Calculated properties

## CaTiGe2O7 in C2
GGA-PBEsol results
unit cell volume (22 atoms): 272.2 Å³

## BaCrCuO₅Y in #99
MACE-MPA-0 (machine-learned potential) results
volume of the conventional unit cell (Z = 1): 121.2 Å³
volume per atom: 13.47 Å³

## AgAu₃Sn₃ in #148
r²SCAN results
cell volume (hexagonal axes, Z = 6): 991.3 Å³

## GeN₈Si₅ in #6
SevenNet-l3i5 (machine-learned potential) results
conventional cell volume: 153.1 Å³
number of formula units Z: 1
volume per atom: 10.94 Å³

## Fe₃Li₃NiO₈ in #166
GGA-PBEsol results
remark: doubtful
cell volume V (hexagonal axes): 382.1 Å³
number of formula units Z: 3

## AlAuOSe in #129
MACE-MPA-0 (machine-learned potential) results
conventional cell volume (Z = 2): 135.2 Å³

## Fe3Pd6Pt in P21/m
r²SCAN results
unit cell volume (Z = 2): 288.4 Å³

## Ca2GaSbN4 in Pmn21
r²SCAN results
volume of the unit cell: 244.8 Å³
number of formula units Z: 2